Within r2SCAN meta-GGA, La2O2Te (space group I4/mmm) is found to have an EFG Vzz (La) of 10.0 ×10²¹ V/m², an EFG asymmetry (La) of 0.00, an unsigned quadrupole coupling constant (QCC) of La of 49.9 MHz, a highest ν_NQR(La) of 10.7 MHz, an EFG Vzz (O) of 0.55 ×10²¹ V/m² and an EFG asymmetry (O) of 0.00.
AlMg11La (space group C2/m) was studied in r2SCAN meta-GGA, where its EFG Vzz (La) equals 2.94 ×10²¹ V/m², its EFG asymmetry (La) equals 0.22, its unsigned quadrupole coupling constant (QCC) of La equals 14.6 MHz, its highest ν_NQR(La) equals 3.12 MHz, its EFG Vzz (Al) equals -0.74 ×10²¹ V/m² and its EFG asymmetry (Al) equals 0.54.
C10H10N2O2S (space group Cc) was studied in r2SCAN+rVV10, where its EFG Vzz (S) equals -25.4 ×10²¹ V/m², its EFG asymmetry (S) equals 0.73, its unsigned quadrupole coupling constant (QCC) of S equals 42.6 MHz and its highest ν_NQR(S) equals 23.1 MHz.
Mn3SeI7 (space group P3m1) was studied in r2SCAN+U+rVV10, where its EFG Vzz (Mn) equals -0.35 ×10²¹ V/m², its EFG asymmetry (Mn) equals 0.54, its unsigned quadrupole coupling constant (QCC) of Mn equals 2.82 MHz, its highest ν_NQR(Mn) equals 0.804 MHz, its EFG Vzz (Se) equals 6.78 ×10²¹ V/m² and its EFG asymmetry (Se) equals 0.00.
Within r2SCAN meta-GGA, In2Ni2Ca3 (space group Pbcm) is found to have an EFG Vzz (Ni) of -3.01 ×10²¹ V/m², an EFG asymmetry (Ni) of 0.58, an unsigned quadrupole coupling constant (QCC) of Ni of 11.8 MHz and a highest ν_NQR(Ni) of 6.22 MHz.
Within r2SCAN meta-GGA, Zn8Ag4Mg (space group Pmm2) is found to have an EFG Vzz (Mg) of 1.58 ×10²¹ V/m², an EFG asymmetry (Mg) of 0.02, an unsigned quadrupole coupling constant (QCC) of Mg of 7.61 MHz and a highest ν_NQR(Mg) of 2.28 MHz.
Pd3RhCa2Sb4 (space group P-4m2) was studied in r2SCAN meta-GGA, where its EFG Vzz (Ca) equals 0.40 ×10²¹ V/m², its EFG asymmetry (Ca) equals 0.81, its unsigned quadrupole coupling constant (QCC) of Ca equals 0.390 MHz, its highest ν_NQR(Ca) equals 0.078 MHz, its EFG Vzz (Rh) equals -0.44 ×10²¹ V/m² and its EFG asymmetry (Rh) equals 0.00.
Within r2SCAN meta-GGA, Y2Ca (space group P-3m1) is found to have an EFG Vzz (Ca) of -2.20 ×10²¹ V/m², an EFG asymmetry (Ca) of 0.00, an unsigned quadrupole coupling constant (QCC) of Ca of 2.17 MHz and a highest ν_NQR(Ca) of 0.466 MHz.
Within r2SCAN meta-GGA, ZrPdCu (space group I4mm) is found to have an EFG Vzz (Zr) of 0.49 ×10²¹ V/m², an EFG asymmetry (Zr) of 0.00, an unsigned quadrupole coupling constant (QCC) of Zr of 2.11 MHz, a highest ν_NQR(Zr) of 0.632 MHz, an EFG Vzz (Pd) of -4.23 ×10²¹ V/m² and an EFG asymmetry (Pd) of 0.00.
CuNiCa2 (space group R3m) was studied in r2SCAN+rVV10, where its EFG Vzz (Ni) equals 1.82 ×10²¹ V/m², its EFG asymmetry (Ni) equals 0.00, its unsigned quadrupole coupling constant (QCC) of Ni equals 7.11 MHz, its highest ν_NQR(Ni) equals 3.56 MHz, its EFG Vzz (Cu) equals 3.56 ×10²¹ V/m² and its EFG asymmetry (Cu) equals 0.00.
Within r2SCAN+rVV10, AlCdCl4 (space group P-1) is found to have an EFG Vzz (Cd) of -15.8 ×10²¹ V/m², an EFG asymmetry (Cd) of 0.05, an EFG Vzz (Al) of -0.94 ×10²¹ V/m², an EFG asymmetry (Al) of 0.01, an unsigned quadrupole coupling constant (QCC) of Al of 3.32 MHz and a highest ν_NQR(Al) of 0.997 MHz.
AlFe2CrC (space group P4/mmm) was studied in r2SCAN meta-GGA, where its EFG Vzz (Al) equals 0.99 ×10²¹ V/m², its EFG asymmetry (Al) equals 0.12, its unsigned quadrupole coupling constant (QCC) of Al equals 3.52 MHz, its highest ν_NQR(Al) equals 1.05 MHz, its EFG Vzz (C) equals -0.79 ×10²¹ V/m² and its EFG asymmetry (C) equals 0.39.
Within r2SCAN+rVV10, In2Tl3NaCl6 (space group C2/m) is found to have an EFG Vzz (Na) of 0.78 ×10²¹ V/m², an EFG asymmetry (Na) of 0.18, an unsigned quadrupole coupling constant (QCC) of Na of 1.97 MHz, a highest ν_NQR(Na) of 0.991 MHz, an EFG Vzz (In) of 2.73 ×10²¹ V/m² and an EFG asymmetry (In) of 0.45.
Within r2SCAN meta-GGA, Sr2Ni5Ge4 (space group C2/m) is found to have an EFG Vzz (Sr) of -2.22 ×10²¹ V/m², an EFG asymmetry (Sr) of 0.33, an unsigned quadrupole coupling constant (QCC) of Sr of 16.3 MHz and a highest ν_NQR(Sr) of 2.70 MHz.
Within r2SCAN meta-GGA, NiSmGe2 (space group Cmcm) is found to have an EFG Vzz (Ni) of -0.88 ×10²¹ V/m², an EFG asymmetry (Ni) of 0.90, an unsigned quadrupole coupling constant (QCC) of Ni of 3.43 MHz and a highest ν_NQR(Ni) of 1.94 MHz.
Cr8FeMg3O16 (space group P1) was studied in r2SCAN+U, where its EFG Vzz (Fe) equals 19.7 ×10²¹ V/m² and its EFG asymmetry (Fe) equals 0.04.
Within r2SCAN meta-GGA, Ga2Pt4NiSc (space group P4/mmm) is found to have an EFG Vzz (Sc) of -2.19 ×10²¹ V/m², an EFG asymmetry (Sc) of 0.00, an unsigned quadrupole coupling constant (QCC) of Sc of 11.7 MHz, a highest ν_NQR(Sc) of 2.50 MHz, an EFG Vzz (Ni) of -3.33 ×10²¹ V/m² and an EFG asymmetry (Ni) of 0.00.
Within r2SCAN meta-GGA, AlZnCr4C2 (space group P-6m2) is found to have an EFG Vzz (Zn) of -6.75 ×10²¹ V/m², an EFG asymmetry (Zn) of 0.01, an unsigned quadrupole coupling constant (QCC) of Zn of 19.9 MHz, a highest ν_NQR(Zn) of 5.97 MHz, an EFG Vzz (Al) of -3.32 ×10²¹ V/m² and an EFG asymmetry (Al) of 0.02.
Within r2SCAN meta-GGA, Pt3CdNa4O8 (space group C2/m) is found to have an EFG Vzz (Cd) of 24.5 ×10²¹ V/m² and an EFG asymmetry (Cd) of 0.17.
Within r2SCAN+rVV10, C12H11ClN2O3 (space group P21) is found to have an EFG Vzz (Cl) of 34.8 ×10²¹ V/m², an EFG asymmetry (Cl) of 0.11, an unsigned quadrupole coupling constant (QCC) of Cl of 68.7 MHz and a highest ν_NQR(Cl) of 34.4 MHz.
Cu2PdZr (space group Cmcm) was studied in r2SCAN meta-GGA, where its EFG Vzz (Zr) equals 3.08 ×10²¹ V/m², its EFG asymmetry (Zr) equals 0.15, its unsigned quadrupole coupling constant (QCC) of Zr equals 13.1 MHz, its highest ν_NQR(Zr) equals 3.92 MHz, its EFG Vzz (Pd) equals 20.7 ×10²¹ V/m² and its EFG asymmetry (Pd) equals 0.06.
Within r2SCAN+rVV10, MnTeS2 (space group P2/m) is found to have an EFG Vzz (Te) of -58.2 ×10²¹ V/m² and an EFG asymmetry (Te) of 0.25.
LaMgMnGe2 (space group I-4m2) was studied in r2SCAN meta-GGA, where its EFG Vzz (La) equals 1.58 ×10²¹ V/m², its EFG asymmetry (La) equals 0.00, its unsigned quadrupole coupling constant (QCC) of La equals 7.88 MHz, its highest ν_NQR(La) equals 1.69 MHz, its EFG Vzz (Mg) equals -0.12 ×10²¹ V/m² and its EFG asymmetry (Mg) equals 0.00.
C16H17CuNO4S (space group P-1) was studied in r2SCAN+rVV10, where its EFG Vzz (N) equals -7.79 ×10²¹ V/m², its EFG asymmetry (N) equals 0.15, its unsigned quadrupole coupling constant (QCC) of N equals 3.85 MHz, its highest ν_NQR(N) equals 3.03 MHz, its EFG Vzz (Cu) equals -16.8 ×10²¹ V/m² and its EFG asymmetry (Cu) equals 0.01.